DFT results

## CdBaO₂ in Pnma
HSE06 hybrid DFT results
total magnetic moment: 0.00 μB per formula unit

## Al₃CuSc₆ in P2₁/m
r2SCAN meta-GGA results
magnetic moment: 1.10 μB per formula unit

## Sn₃SeS₂ in P2₁/m
vdW-DF-cx results
total magnetic moment: 0.00 μB per formula unit

## Sn₂HfO₆ in Cmmm
r2SCAN meta-GGA results
magnetic moment: 0.00 μB/formula unit

## MnZnTe₂ in P3̄m1
DFT (PBE) results
remark: not the ground state
net magnetic moment: 4.56 μB per formula unit

## Co₄Fe in I4/m
DFT-LDA results
net moment: 9.41 μB/formula unit

## GeSi₁₁C₁₂ in R3m
HSE06+D3 results
net magnetic moment: 0.00 μB/formula unit

## CsCl-type PtSc
revTPSS results
total magnetic moment: 0.00 μB per formula unit

## TiNbO₄ in I4̄m2
revPBE results
magnetic moment: 0.71 μB/formula unit

## PtCo in Pmma
rSCAN results
net moment per formula unit: 2.51 μB

## Zn₂BeMnO₄ in I4̄2m
r2SCAN+rVV10 results
remark: another spin order may be lower
net magnetic moment per formula unit: 5.00 μB

## SnTiCo₂O₆ in R3
revTPSS results
remark: another spin order may be lower
magnetic moment: 6.00 μB/formula unit

## Al₃NiTi₂ in P4/mmm
r2SCAN meta-GGA results
magnetic moment: 0.00 μB/formula unit

## Ag₂Y in I4/mmm
r2SCAN meta-GGA results
total spin moment: 0.00 μB/formula unit

## Ga₂ZnHgAs₂Se₂ in Pm
r2SCAN+rVV10 results
net magnetic moment: 0.00 μB/formula unit

## PbKF₃ in R3c
r2SCAN+rVV10 results
total magnetic moment: 0.00 μB/formula unit

## Sc₂OI₃ in C2/m
r2SCAN+rVV10 results
total spin moment: 0.00 μB per formula unit

## Pb₆PrNa in P6₃/mmc
r2SCAN meta-GGA results
remark: 4f moments left out
total magnetic moment per formula unit: 0.00 μB

## AuAg₃Te₂ in P2₁
r2SCAN+rVV10 results
net magnetic moment per formula unit: 0.00 μB

## RuInO₄ in P2/c
r2SCAN meta-GGA results
total spin moment per formula unit: 0.00 μB

## In₂PdSr in Cmcm
r2SCAN+rVV10 results
net magnetic moment: 0.00 μB/formula unit

## Hf₂MnO₆ in P4₂/mnm
DFT (PBE) results
total spin moment: 0.00 μB/formula unit

## ThCoCl₆ in P4₂/mcm
r2SCAN+U+rVV10 results
remark: the magnetic order is undecided
magnetic moment: 0.00 μB/formula unit

## CeSn3 in Pm-3m
r2SCAN meta-GGA results
remark: the magnetic order is undecided
magnetic moment per formula unit: 1.05 μB

## MnFePtCo in P4mm
DFT (PBE) results
remark: another spin order may be lower
net magnetic moment per formula unit: 8.67 μB

## full-Heusler SnTiNi₂
BEEF-vdW results
net magnetic moment: 0.00 μB per formula unit

## Bi₂AlGa₂InSb₂ in Pmm2
r2SCAN meta-GGA results
net moment per formula unit: 0.00 μB

## BiCaBa₂O₆ in Fm3̄m
r2SCAN meta-GGA results
magnetic moment: 1.0 μB/formula unit

## FeSbO₄ in I4₁md
r2SCAN meta-GGA results
remark: doubtful: a missing or small moment may come from starting with too little spin, or none; other calculations of this phase find no net moment
total spin moment per formula unit: 3.0 μB

## LaTeCl in Pnma
HSE06+D3 results
total magnetic moment per formula unit: 0.00 μB

## NpLi₇O₆ in R3
r2SCAN meta-GGA results
total spin moment: 2.00 μB/formula unit

## GaCd₂CuS₄ in I4̄2m
r2SCAN meta-GGA results
total spin moment: 0.00 μB per formula unit